r2SCAN+rVV10 gives Bi₄Te₃Se₃ in R3m, no. 160 a percent change of axes for 1 percent of volume (a) of 0.16 and a percent change of axes for 1 percent of volume (c) of 0.68. DFT (r2SCAN) gives PrPdSi in P2₁/c, no. 14 a bulk modulus of 102 GPa. r2SCAN with HSE06's shift gives a-Sb₃₃Ge₂₇S₄₀ (remark: a learned potential made the glass; this method failed a lab check: Tauc gap, between like materials) a theoretical Tauc gap of 0.588 eV. DFT (r2SCAN) gives a (11-20)-oriented surface of MgZrO₃ in R3c, no. 161 a surface energy of 1.67 J/m2. r2SCAN+rVV10 predicts that the ZrRu(110)/cubic La₂O₃(110) interface (remark: this method failed a lab check: work of separation) has a work of separation of 1.59 J/m². DFT (r2SCAN) predicts that K₂Pb₄Si₈O₂₁ in P-1, no. 2 has an energy above hull of 0.0 meV/atom, a cohesive energy of 5.73 eV/atom, a density of 4.62 g/cm³ and a formation energy with spin-orbit coupling of -2.552 eV/atom. DFT (r2SCAN) gives a (0001)-oriented surface of Sc₄As₃Te in P6₃/mmc, no. 194 (outermost layer half a plane of Te, subsurface Sc) a surface energy of 0.99 J/m2. hybrid DFT (HSE06) gives LuBiO4 in P21/c a volume of 13.1 Å³/atom. r2SCAN+rVV10 gives Ba₂IrAgN in P4/mmm, no. 123 an elastic constant (C11) of 106 GPa, an elastic constant (C12) of 23.0 GPa, an elastic constant (C13) of 30.6 GPa, an elastic constant (C33) of 316 GPa, an elastic constant (C44) of 20.2 GPa and an elastic constant (C66) of 15.7 GPa. DFT (r2SCAN) gives V₃Rh₃Pd₂ in Immm, no. 71 a net magnetic moment of 0.00 μB/atom. MS2 predicts that Hf₄GeC₃ in Pm-3m, no. 221 has a density of states within about 0.4 eV of the Fermi level of 0.154 states/eV per atom. r2SCAN+rVV10 with HSE06 band edges predicts that V on Na's site in RbNaS in P4/nmm (in the growth that favours it most) (remark: further charges may be stable) has a formation energy with Fermi level at valence band top (charge +4) of -2.04 eV, a formation energy with Fermi level at valence band top (charge +3) of -2.78 eV, a formation energy with Fermi level at valence band top (charge +2) of -2.81 eV, a formation energy with Fermi level at valence band top (charge +1) of -1.12 eV and a formation energy with Fermi level at valence band top (charge 0) of 2.05 eV. r2SCAN+rVV10 predicts that KNaLaTaO5 in P4/nmm has a theoretical band gap of 4.06 eV. hybrid DFT (HSE06) gives Ca2PbTeO6 in R3 a theoretical band gap of 3.85 eV. r2SCAN+rVV10 with HSE06 band edges predicts that the Hf₂N₂S(0001)/rhombohedral MoS₂(0001) heterojunction has a valence offset (film less substrate) of -0.21 eV and a conduction offset (film less substrate) of 0.13 eV. hybrid DFT (HSE06) predicts that the vacancy-As pair (Vac_Si–As_Si) in zinc-blende SiGe (long-range-ordered alloy) (remark: As_Si–v_Si(-2) can rearrange into a lower defect) has a binding energy (positive if they attract) (As_Si(+1) + v_Si(-3) → As_Si–v_Si(-2)) of 1.06 eV.